DFT results

Sr2SnSe3 (Immm) | HSE06 + SOC | 900 K conductivity-to-relaxation-time ratio (undoped) 0.00055 ×10¹⁸ per Ω m s
GaCdON (Pca2$_1$, no. 29) | HSE06 + SOC | 900 K conductivity-to-relaxation-time ratio (undoped) 0.00026 ×10¹⁸ per Ω m s
GaSe$_2$ (P$\bar{1}$, no. 2) | HSE06 + SOC | undoped electrical conductivity over relaxation time along the best-conducting direction at 900 K 0.0068 ×10¹⁸ per Ω m s | undoped electrical conductivity over relaxation time along the second principal axis at 900 K 0.0021 ×10¹⁸ per Ω m s | σ$_3$/τ (undoped, 900 K) 0.00092 ×10¹⁸ per Ω m s
InP$_5$ (Pmc2$_1$, no. 26) | HSE06 + SOC | 600 K conductivity-to-relaxation-time ratio (undoped) 0.0011 ×10¹⁸ per Ω m s | 900 K conductivity-to-relaxation-time ratio (undoped) 0.036 ×10¹⁸ per Ω m s
TiCu$_2$Ag$_2$S$_4$ (I$\bar{4}$2m, no. 121) | r2SCAN + SOC | 900 K conductivity-to-relaxation-time ratio (undoped) 0.00031 ×10¹⁸ per Ω m s
Cu2CdGeTe2S2 (Fmm2) | r2SCAN + SOC (remark: The undoped crystal's own electrons and holes change the coefficient by 10 μV/K or more up to 10¹⁸ per cm³ at 300 K, up to 10¹⁹ at 600 K and up to 10²⁰ at 900 K, and the second set's often at heavier doping and lower temperature too. Those values, of which some even have their sign reversed, hang on the gap, and on giving electrons and holes the same relaxation time. r2SCAN usually makes a gap too narrow. HSE06 gives these bands a gap of 0.72 eV) | intrinsic σ/τ along c at 300 K 0.020 ×10¹⁸ per Ω m s | intrinsic σ/τ along c at 600 K 0.44 ×10¹⁸ per Ω m s | intrinsic σ/τ along c at 900 K 1.6 ×10¹⁸ per Ω m s
PdSb$_2$S$_4$ (P2$_1$/c, no. 14) | HSE06 + SOC | 900 K conductivity-to-relaxation-time ratio (undoped) 0.0019 ×10¹⁸ per Ω m s
BeSiAsP (I2$_1$2$_1$2$_1$, no. 24) | r2SCAN + SOC | undoped conductivity σ along lattice vector a divided by scattering time τ at 600 K 8.6e-05 ×10¹⁸ per Ω m s | undoped conductivity σ along lattice vector a divided by scattering time τ at 900 K 0.0066 ×10¹⁸ per Ω m s | b-axis electrical conductivity per relaxation time σ/τ of the undoped material at 600 K 7.9e-05 ×10¹⁸ per Ω m s | b-axis electrical conductivity per relaxation time σ/τ of the undoped material at 900 K 0.0062 ×10¹⁸ per Ω m s | intrinsic σ/τ along c at 600 K 0.00012 ×10¹⁸ per Ω m s | intrinsic σ/τ along c at 900 K 0.0086 ×10¹⁸ per Ω m s
In$_2$CuAgS$_4$ (I$\bar{4}$, no. 82) | r2SCAN + SOC (remark: The undoped crystal's own electrons and holes change the coefficient by 10 μV/K or more up to 10¹⁹ per cm³ at 600 K and up to 10¹⁹ at 900 K, and the second set's often at heavier doping and lower temperature too. Those values, of which some even have their sign reversed, hang on the gap, and on giving electrons and holes the same relaxation time. r2SCAN usually makes a gap too narrow. HSE06 gives these bands a gap of 1.26 eV) | undoped conductivity σ along lattice vector a divided by scattering time τ at 300 K 0.00036 ×10¹⁸ per Ω m s | undoped conductivity σ along lattice vector a divided by scattering time τ at 600 K 0.076 ×10¹⁸ per Ω m s | undoped conductivity σ along lattice vector a divided by scattering time τ at 900 K 0.56 ×10¹⁸ per Ω m s | intrinsic σ/τ along c at 300 K 0.00039 ×10¹⁸ per Ω m s | intrinsic σ/τ along c at 600 K 0.079 ×10¹⁸ per Ω m s | intrinsic σ/τ along c at 900 K 0.58 ×10¹⁸ per Ω m s
ZnCaBaSb$_2$ (Cmc2$_1$, no. 36) | HSE06 + SOC | undoped conductivity σ along lattice vector a divided by scattering time τ at 300 K 0.0017 ×10¹⁸ per Ω m s | undoped conductivity σ along lattice vector a divided by scattering time τ at 600 K 0.16 ×10¹⁸ per Ω m s | undoped conductivity σ along lattice vector a divided by scattering time τ at 900 K 0.95 ×10¹⁸ per Ω m s | b-axis electrical conductivity per relaxation time σ/τ of the undoped material at 300 K 0.00045 ×10¹⁸ per Ω m s | b-axis electrical conductivity per relaxation time σ/τ of the undoped material at 600 K 0.042 ×10¹⁸ per Ω m s | b-axis electrical conductivity per relaxation time σ/τ of the undoped material at 900 K 0.25 ×10¹⁸ per Ω m s
BeP2 (P41212) | r2SCAN + SOC | 900 K conductivity-to-relaxation-time ratio (undoped) 0.00078 ×10¹⁸ per Ω m s
BiYS$_3$ (P2$_1$/m, no. 11) | HSE06 + SOC | undoped electrical conductivity over relaxation time along the best-conducting direction at 900 K 0.00013 ×10¹⁸ per Ω m s | undoped electrical conductivity over relaxation time along the second principal axis at 900 K 0.00011 ×10¹⁸ per Ω m s | σ$_3$/τ (undoped, 900 K) 3.5e-05 ×10¹⁸ per Ω m s
CdBiS$_2$Br (C2/m, no. 12) | r2SCAN + SOC | undoped electrical conductivity over relaxation time along the best-conducting direction at 900 K 0.00048 ×10¹⁸ per Ω m s | undoped electrical conductivity over relaxation time along the second principal axis at 900 K 0.00012 ×10¹⁸ per Ω m s | σ$_3$/τ (undoped, 900 K) 7.8e-05 ×10¹⁸ per Ω m s
PdNa$_2$P$_2$O$_7$ (C2/c, no. 15) | r2SCAN + SOC (remark: The holes are so heavy that they may hop rather than move in bands, which the calculation assumes) | undoped electrical conductivity over relaxation time along the best-conducting direction at 900 K 0.00015 ×10¹⁸ per Ω m s | undoped electrical conductivity over relaxation time along the second principal axis at 900 K 1e-05 ×10¹⁸ per Ω m s | σ$_3$/τ (undoped, 900 K) 2e-06 ×10¹⁸ per Ω m s
Ga$_2$SrBa$_2$As$_4$ (C2/m, no. 12) | r2SCAN + SOC (remark: The undoped crystal's own electrons and holes change the coefficient by 10 μV/K or more up to 10¹⁹ per cm³ at 300 K, up to 10²⁰ at 600 K and up to 10²⁰ at 900 K, and the second set's often at heavier doping and lower temperature too. Those values, of which some even have their sign reversed, hang on the gap, and on giving electrons and holes the same relaxation time. r2SCAN usually makes a gap too narrow. HSE06 gives these bands a gap of 0.44 eV) | σ$_3$/τ (undoped, 300 K) 0.040 ×10¹⁸ per Ω m s | σ$_3$/τ (undoped, 600 K) 0.51 ×10¹⁸ per Ω m s | σ$_3$/τ (undoped, 900 K) 1.3 ×10¹⁸ per Ω m s
ordered AlAs$_{0.5}$P$_{0.5}$ (I$\bar{4}$2d, no. 122) | r2SCAN + SOC | 900 K conductivity-to-relaxation-time ratio (undoped) 0.00017 ×10¹⁸ per Ω m s
copper selenophosphate (I$\bar{4}$2m, no. 121) | r2SCAN + SOC (remark: The undoped crystal's own electrons and holes change the coefficient by 10 μV/K or more up to 10¹⁸ per cm³ at 300 K, up to 10¹⁹ at 600 K and up to 10²⁰ at 900 K, and the second set's often at heavier doping and lower temperature too. Those values, of which some even have their sign reversed, hang on the gap, and on giving electrons and holes the same relaxation time. r2SCAN usually makes a gap too narrow. HSE06 gives these bands a gap of 0.89 eV) | 300 K conductivity-to-relaxation-time ratio (undoped) 0.020 ×10¹⁸ per Ω m s | 600 K conductivity-to-relaxation-time ratio (undoped) 0.67 ×10¹⁸ per Ω m s | 900 K conductivity-to-relaxation-time ratio (undoped) 2.8 ×10¹⁸ per Ω m s
Zn$_6$La$_2$Ge$_3$ (P$\bar{6}$2m, no. 189) | r2SCAN + SOC (remark: The undoped crystal's own electrons and holes change the coefficient by 10 μV/K or more up to 10²⁰ per cm³ at 300 K, up to 10²⁰ at 600 K and up to 10²¹ at 900 K, and the second set's often at heavier doping and lower temperature too. Those values, of which some even have their sign reversed, hang on the overlap, and on giving electrons and holes the same relaxation time. r2SCAN can close a real gap. HSE06 gives these bands no gap) | undoped conductivity σ along lattice vector a divided by scattering time τ at 300 K 33 ×10¹⁸ per Ω m s | undoped conductivity σ along lattice vector a divided by scattering time τ at 600 K 36 ×10¹⁸ per Ω m s | undoped conductivity σ along lattice vector a divided by scattering time τ at 900 K 41 ×10¹⁸ per Ω m s | intrinsic σ/τ along c at 300 K 51 ×10¹⁸ per Ω m s | intrinsic σ/τ along c at 600 K 57 ×10¹⁸ per Ω m s | intrinsic σ/τ along c at 900 K 65 ×10¹⁸ per Ω m s
PdHfSi (Pnma, no. 62) | r2SCAN + SOC (remark: The undoped crystal's own electrons and holes change the coefficient by 10 μV/K or more up to 10²⁰ per cm³ at 300 K, up to 10²¹ at 600 K and up to 10²¹ at 900 K, and the second set's often at heavier doping and lower temperature too. Those values, of which some even have their sign reversed, hang on the overlap, and on giving electrons and holes the same relaxation time. HSE06 gives these bands no gap) | 300 K conductivity-to-relaxation-time ratio (undoped) 20 ×10¹⁸ per Ω m s | 600 K conductivity-to-relaxation-time ratio (undoped) 25 ×10¹⁸ per Ω m s | 900 K conductivity-to-relaxation-time ratio (undoped) 32 ×10¹⁸ per Ω m s
Mo$_3$KS$_3$ (P6$_3$/m, no. 176) | r2SCAN + SOC (remark: The undoped crystal's own electrons and holes change the coefficient by 10 μV/K or more up to 10²⁰ per cm³ at 300 K, up to 10²⁰ at 600 K and up to 10²⁰ at 900 K, and the second set's often at heavier doping and lower temperature too. Those values, of which some even have their sign reversed, hang on the overlap, and on giving electrons and holes the same relaxation time. r2SCAN can close a real gap. HSE06 gives these bands no gap) | undoped conductivity σ along lattice vector a divided by scattering time τ at 300 K 0.031 ×10¹⁸ per Ω m s | undoped conductivity σ along lattice vector a divided by scattering time τ at 600 K 0.037 ×10¹⁸ per Ω m s | undoped conductivity σ along lattice vector a divided by scattering time τ at 900 K 0.054 ×10¹⁸ per Ω m s | intrinsic σ/τ along c at 300 K 190 ×10¹⁸ per Ω m s | intrinsic σ/τ along c at 600 K 230 ×10¹⁸ per Ω m s | intrinsic σ/τ along c at 900 K 230 ×10¹⁸ per Ω m s
Ca4P2O (I4/mmm) | r2SCAN + SOC | undoped conductivity σ along lattice vector a divided by scattering time τ at 900 K 0.00034 ×10¹⁸ per Ω m s | intrinsic σ/τ along c at 900 K 0.00014 ×10¹⁸ per Ω m s
C$_4$H$_6$ClCuN$_{10}$ (P2/c, no. 13) | r2SCAN + SOC (remark: The undoped crystal's own electrons and holes change the coefficient by 10 μV/K or more up to 10¹⁸ per cm³ at 300 K, up to 10²⁰ at 600 K and up to 10²⁰ at 900 K, and the second set's often at heavier doping and lower temperature too. Those values hang on the gap, and on giving electrons and holes the same relaxation time. r2SCAN usually makes a gap too narrow. HSE06 gives these bands a gap of 1.34 eV; The holes are so heavy that they may hop rather than move in bands, which the calculation assumes) | σ$_3$/τ (undoped, 300 K) 5e-05 ×10¹⁸ per Ω m s | σ$_3$/τ (undoped, 600 K) 0.0047 ×10¹⁸ per Ω m s | σ$_3$/τ (undoped, 900 K) 0.023 ×10¹⁸ per Ω m s
MgSrBaAsP (Cmc2$_1$, no. 36) | r2SCAN + SOC | undoped conductivity σ along lattice vector a divided by scattering time τ at 600 K 5.3e-05 ×10¹⁸ per Ω m s | undoped conductivity σ along lattice vector a divided by scattering time τ at 900 K 0.0056 ×10¹⁸ per Ω m s | b-axis electrical conductivity per relaxation time σ/τ of the undoped material at 600 K 1.2e-05 ×10¹⁸ per Ω m s | b-axis electrical conductivity per relaxation time σ/τ of the undoped material at 900 K 0.0012 ×10¹⁸ per Ω m s | intrinsic σ/τ along c at 600 K 1.8e-05 ×10¹⁸ per Ω m s | intrinsic σ/τ along c at 900 K 0.0020 ×10¹⁸ per Ω m s
beta-indium(III) sulfide | r2SCAN + SOC | 900 K conductivity-to-relaxation-time ratio (undoped) 0.0017 ×10¹⁸ per Ω m s